[DFT (r2SCAN)] YRhSi (Pnma): superconducting gap = 0.039 meV, London penetration depth = 78 nm, coherence length = 1500 nm, Sommerfeld coefficient with phonon enhancement = 4.0 mJ/(K² mol of formula units), states of both spins at Fermi level = 0.41 per eV per atom, plasma energy = 3.0 eV